DFT results

Compound, Symmetry, Theory, Long-wavelength transverse optical (TO) phonon frequency [1/cm], expt.
rock-salt CNb, Fm-3m, optB88-vdW, 513, "zone-centre TO phonon 17 THz (zone-centre optical mode, TO and LO not distinguished)"